Task: estimate the r²SCAN+D3(BJ) result for SnSeS [P-4m2].
Answer: unit-cell volume (Z = 2) 165.6 Å³

Task: estimate the r2SCAN result for RhMn4Ta [F-43m].
Answer: unit cell volume 330.7 Å³, number of formula units Z 4 and volume per atom 13.78 Å³

Q: What does revPBE give for Nb3TiO8 [Immm]?
A: The unit cell volume is 284.0 Å³ and the number of formula units Z is 2.

Q: What does PBEsol give for MgZn5S2Se2Te2 [C2]?
A: The unit cell volume is 566.4 Å³ and the number of formula units Z is 2.